According to r²SCAN+rVV10 with HSE06 band edges, rhombohedral RbLaS₂(0001) with a trigonal GST(0001) overlayer has a valence-band offset (film minus the substrate) of -0.04 eV and a conduction-band offset (film minus the substrate) of -3.13 eV. According to r²SCAN+rVV10 with HSE06 band edges, cubic cesium fluoride (100) with an orthorhombic barium indate (100) overlayer has a valence-band offset (film minus the substrate) of 4.04 eV and a conduction-band offset (film minus the substrate) of -1.13 eV. According to r²SCAN+rVV10 with HSE06 band edges, orthorhombic antimony selenide (101) with a hexagonal yttrium fluorosulfide (101̄0) overlayer has a valence-band offset (film minus the substrate) of -1.15 eV and a conduction-band offset (film minus the substrate) of 1.04 eV. At the r²SCAN+rVV10 with HSE06 band edges level, trigonal magnesium bromide (0001) with a cubic rubidium oxide (111) overlayer, lattice match 2 shows a valence-band offset (film minus the substrate) of 5.02 eV and a conduction-band offset (film minus the substrate) of 2.30 eV. According to r²SCAN+rVV10 with HSE06 band edges, cubic nickel oxide (100) with a cubic titanium nickel tin (100) overlayer has a valence-band offset (film minus the substrate) of 1.11 eV and a conduction-band offset (film minus the substrate) of -2.93 eV. According to r²SCAN+rVV10 with HSE06 band edges, cubic iron monosilicide (100) with a tetragonal InGaAs₂(100) [zincblende (110)] overlayer has a valence-band offset (film minus the substrate) of -0.190 eV and a conduction-band offset (film minus the substrate) of -1.09 eV. According to r²SCAN+rVV10 with HSE06 band edges, P-3m1 ZrSe2(0001) on Fd-3m Si(111) has a valence-band offset (film minus the substrate) of 0.278 eV and a conduction-band offset (film minus the substrate) of 0.00804 eV. At the r²SCAN+rVV10 with dielectric-dependent hybrid r²SCAN band edges level, cubic beryllium telluride (110) with a tetragonal zinc tin arsenide (110) overlayer (remark: not checked against measurements) shows a valence-band offset (film minus the substrate) of 0.51 eV and a conduction-band offset (film minus the substrate) of -1.59 eV.